rubidium sodium barium fluoride Rb2Na2BaF7 in C2/m, #12 by DFT (r2SCAN) -> cell volume 409.9 Å³, number of formula units Z 2
intermetallic Mg3AlSn4 in Pmmm, #47 by DFT-PBEsol -> unit cell volume 182.4 Å³, number of atoms in the cell 8, volume per atom 22.80 Å³
ScRhGe in P-62m by r²SCAN+rVV10 -> volume of the unit cell 147.3 Å³, number of formula units Z 3, volume per atom 16.37 Å³
vanadium niobium tungsten phosphide VNbWP3 in R3, #146 by DFT-PBEsol -> unit cell volume (hexagonal axes, 18 atoms) 257.0 Å³
calcium magnesium indium oxide Ca2MgInO in P4/mmm, #123 by mBEEF -> unit cell volume (5 atoms) 106.3 Å³, volume per atom 21.26 Å³
gold antimonide AuSb2 in Pnnm, #58 by AM05 -> volume of the unit cell (Z = 2) 155.1 Å³, volume per atom 25.85 Å³
intermetallic Ru2CuAl in P4/mmm, #123 by DFT-PBEsol -> unit cell volume 51.07 Å³, number of atoms in the cell 4, volume per atom 12.77 Å³
silver indium tin selenide AgInSnSe4 in I-4, #82 by r²SCAN+rVV10 -> unit-cell volume 397.3 Å³, number of formula units Z 2